Computed values

compound & space group & method & shear modulus G [GPa] & Young's modulus [GPa] & Poisson ratio & mass per unit volume [g/cm3] & bulk modulus under hydrostatic loading [GPa] & universal anisotropy factor A$_U$ \\
\hline
orthorhombic YCoAl & Pnma & DFT-r2SCAN & 45.6 & 115 & 0.27 & 5.39 & 82.4 & 0.51 \\